Computed values

compound  symmetry  method  remark  result
Zn2Sn2SiO8  C2/m  r²SCAN  -  volume of the conventional unit cell (26 atoms) 314.9 Å³
monoclinic LiBO$_2$  #4  r2SCAN+rVV10  -  unit cell volume 72.48 Å³; number of atoms in the cell 8; volume per atom 9.060 Å³
Ag5PS4Cl2  Amm2  r²SCAN  -  conventional cell volume 517.2 Å³; number of atoms in the cell 24
trigonal CaY$_3$Mg$_8$  #156  r²SCAN  -  volume of the conventional unit cell (Z = 1) 317.4 Å³
hexagonal SnSeTe  #186  rVV10  doubtful: it relaxed to a cell whose proportions differ from the given one's by over 8%  cell volume (Z = 2) 179.7 Å³
cubic SrGeF$_6$  #225  rev-vdW-DF2  -  unit-cell volume 610.7 Å³; number of formula units Z 4
tetragonal NdMnSbO  #129  r²SCAN  -  unit cell volume (Z = 2) 167.4 Å³
ZnSc$_2$S$_4$ thiospinel  -  r²SCAN  -  conventional cell volume 1154 Å³; number of atoms in the cell 56
hexagonal Hf$_2$ZnC  #194  BEEF-vdW  -  cell volume V (8 atoms) 132.7 Å³
CuInGeSe4  C2  PET-OMAD-S (machine-learned potential)  -  unit cell volume (Z = 2) 348.9 Å³; volume per atom 24.92 Å³
cubic Pt$_2$Si  #225  r2SCAN+rVV10  -  cell volume (12 atoms) 183.2 Å³
monoclinic SrZnP  #12  r²SCAN  -  unit cell volume 283.8 Å³; number of formula units Z 4; volume per atom 23.65 Å³
CdFe$_2$O$_4$ spinel ferrite  -  r2SCAN+U  -  cell volume 665.8 Å³; number of formula units Z 8; volume per atom 11.89 Å³
monoclinic Pb$_4$HgTe$_5$  #12  MACE-MPA-0 (machine-learned potential)  -  unit cell volume (20 atoms) 684.7 Å³; volume per atom 34.24 Å³
VHTeSe  R3m  r2SCAN+rVV10  -  cell volume (hexagonal axes, Z = 3) 202.4 Å³
orthorhombic GaAlBAs$_3$  #20  SCAN  -  unit cell volume 462.7 Å³; number of atoms in the cell 24; volume per atom 19.28 Å³
monoclinic RbVMoO$_6$  #9  r²SCAN  -  volume of the unit cell 519.8 Å³; number of atoms in the cell 36
monoclinic C$_4$H$_{10}$Cl$_4$S$_2$Te  #4  r2SCAN+rVV10  -  unit-cell volume 599.3 Å³; number of formula units Z 2
orthorhombic Sn$_2$STe  #59  PBEsol  -  conventional cell volume (8 atoms) 218.9 Å³
RuRh  P3m1  PBEsol  -  unit-cell volume (Z = 4) 107.4 Å³
triclinic BiFeInTe$_4$  #2  r2SCAN+rVV10  -  volume of the unit cell 1378 Å³; number of formula units Z 6
cubic Cs$_2$LaCuBr$_6$  #225  HSE06  -  volume of the unit cell (40 atoms) 1441 Å³
rhombohedral NaN$_3$  #166  SevenNet-0 (machine-learned potential)  -  unit cell volume (hexagonal axes) 183.0 Å³; number of formula units Z 3
body-centered cubic K  -  PBEsol  doubtful  conventional cell volume (2 atoms) 141.4 Å³